## As2RhSc6 (P-62m, no. 189)
DFT (r2SCAN) results
number of electrons in occupied 4p states per As atom: 4.1
DOS-weighted average of E − EF over occupied As 4p states: -3.68 eV

## AlBaSn (Pnma, no. 62)
DFT (r2SCAN) results
number of electrons in occupied 5p states per Sn atom: 3.4
DOS-weighted average of E − EF over occupied Sn 5p states: -2.40 eV

## In20Ni11Y4 (C2/m, no. 12)
DFT (r2SCAN) results
number of electrons in occupied 5p states per In atom: 2.2
DOS-weighted average of E − EF over occupied In 5p states: -3.36 eV

## C4Lu4Ni13 (Cmmm, no. 65)
DFT (r2SCAN) results
number of electrons in occupied 2p states per C atom: 3.5
DOS-weighted average of E − EF over occupied C 2p states: -5.75 eV

## RbGdTe4 (P4/nbm)
r2SCAN+rVV10 results
number of electrons in occupied 4p states per Rb atom: 6.0
band center ε_4p − E_VBM of occupied Rb states: -11.81 eV
number of electrons in occupied 5d states per Gd atom: 2.0
number of electrons in occupied 4f states per Gd atom: 7.1
band center ε_4f − E_VBM of occupied Gd states: -5.81 eV
number of electrons in occupied 5s states per Te atom: 1.8

## Ag6As2Ba (P4/mmm, no. 123)
DFT (r2SCAN) results
number of electrons in occupied 4p states per As atom: 4.3
DOS-weighted average of E − EF over occupied As 4p states: -2.71 eV

## GaPtSc (Pnma, no. 62)
DFT (r2SCAN) results
number of electrons in occupied 4p states per Ga atom: 2.5
DOS-weighted average of E − EF over occupied Ga 4p states: -3.23 eV

## Ag3Au2Cu (P-1, no. 2)
DFT (r2SCAN) results
number of electrons in occupied 3d states per Cu atom: 9.8
DOS-weighted average of E − EF over occupied Cu 3d states: -2.36 eV
number of electrons in occupied 4d states per Ag atom: 9.9
DOS-weighted average of E − EF over occupied Ag 4d states: -4.79 eV
number of electrons in occupied 5d states per Au atom: 9.8
DOS-weighted average of E − EF over occupied Au 5d states: -4.46 eV